half-Heusler ZrPdSn, start: r²SCAN by G0W0@r2SCAN -> excess of the least direct gap over the band gap by G0W0 from r2SCAN 0.78 eV